Simulation summary

Q: What does rev-vdW-DF2 give for Sr₂PtN (Cmcm)?
A: The crystallographic density D_x is 7.02 g/cm^3, the energy relative to competing phases is 166 meV per atom and the DOS at E_F is 0.34 per eV per atom.

Task: estimate the r²SCAN+rVV10 result for Lu₄PNCl₄ (P3̄m1).
Answer: calculated band-gap energy 0.0 eV

Q: What does DFT (r2SCAN) give for Zr₆RuRhCu (I4cm)?
A: The crystallographic density D_x is 7.71 g/cm^3, the cohesive energy of the solid is 5.90 eV per atom and the DOS at E_F is 1.17 per eV per atom.

Q: What does DFT (r2SCAN) give for BaRh6B4 (P6/mmm) (no spin)?
A: The crystallographic density D_x is 8.38 g/cm^3, the cohesive energy of the solid is 5.83 eV per atom and the DOS at E_F is 0.26 per eV per atom.

Task: estimate the DFT (PBEsol) result for K₂CdSnS₄ (C2).
Answer: maximum longitudinal piezoelectric constant e_33 0.54 C m⁻², hydrostatic piezoelectric coefficient d_h 12.3 pC/N, highest piezoelectric coupling k² for thickness-longitudinal vibration 10.0 %, k²_max (thickness-shear mode) 14.6 %, maximum effective transverse piezoelectric coefficient e31,f 0.70 C m⁻² and highest thin-film figure of merit for energy harvesting (e31,f²/ε) 4.8 GPa

Task: estimate the hybrid DFT (HSE06) result for Li₄TiS₄ (I222).
Answer: calculated band-gap energy 3.5 eV

Task: estimate the r²SCAN+rVV10 result for Tl₂I₃Br (P4/nmm).
Answer: calculated lowest direct bandgap 1.82 eV

Task: estimate the r²SCAN+rVV10 result for CsPb₂I₅ (Cmmm).
Answer: crystallographic density D_x 5.30 g/cm^3 and cohesive energy of the solid 2.74 eV per atom

Task: estimate the DFT (r2SCAN) result for Ti₂Ni₃ (I4/mmm).
Answer: net magnetization 0.0 μB/atom

Q: What does HSE06+D3 give for YAgTe₂ (P4̄2₁m)?
A: The calculated lowest direct bandgap is 1.43 eV, the crystallographic density D_x is 6.76 g/cm^3 and the energy relative to competing phases is -1 meV per atom.
Measurements on it find a density of 6.45 g/cm³ (tetragonal, AgGdTe2 type, X-ray).

Q: What does r²SCAN linear response, mean field give for RbCoAlAs₂ (P4₂/mmc)?
A: The T_N^MFA (linear response) is 399 K.

Q: What does r²SCAN+rVV10 give for PbSnTe₂ (P4/mmm)?
A: The net magnetization is 0.0 μB/atom.

Q: What does r²SCAN+rVV10 give for Mg7Bi5 (R3m)?
A: The E_form is -0.2 eV per atom.

Task: estimate the r²SCAN, an upper bound result for MnSn₂F₆ (Ccc2).
Answer: ferroelectric double-well depth 27.8 meV per atom and barrier height ΔE for switching the polarization from +P to −P 27.8 meV per atom

Task: estimate the DFT (PBE) result for hexagonal close-packed Os.
Answer: electronic density of states near the Fermi level (within about 0.2 eV) 0.613 states/eV per atom and avg. Fermi velocity v_F 7.734 10⁵ m/s

Q: What does DFT (r2SCAN) give for Mg₂SnS₄ (I4̄)?
A: The volume is 25 Å³/atom.

Q: What does PET-OMAD-S (machine-learned potential) give for rock-salt InN (Fm-3m)?
A: The incompressibility is 172 GPa.
In experiments on it, the bulk modulus is 163 GPa (rock-salt, high-pressure phase, zero-pressure value, energy-dispersive XRD).

Task: estimate the DFT (r2SCAN) result for Li₂Pd₂Sn (R3m).
Answer: E_form -0.5 eV per atom

Task: estimate the hybrid DFT (HSE06) result for BiO(IO₃) (P2₁).
Answer: calculated band-gap energy 4.2 eV
Experimentally, BiO(IO3) (Pca21) has an optical gap of 3.27 eV (indirect, hydrothermal photocatalyst powder, UV-vis diffuse reflectance Tauc).

Task: estimate the r²SCAN+rVV10 result for ThHf₂Te₆ (R3̄).
Answer: crystallographic density D_x 7.37 g/cm^3 and cohesive energy of the solid 4.94 eV per atom

Q: What does DFT (r2SCAN) give for NaTiO₃ (P4mm)?
A: The electronic density of states near the Fermi level (within about 0.2 eV) is 0.563 states/eV per atom.

Task: estimate the r²SCAN+rVV10 result for Li5CuAs2 (P-6m2).
Answer: net magnetization 0.0 μB/atom

Q: What does r²SCAN+rVV10 give for Na3LaI6 (C2)?
A: The volume is 39 Å³/atom.

Task: estimate the DFT (r2SCAN) result for Sr₂(BH₄)I₃ (P3m1).
Answer: volume 26 Å³/atom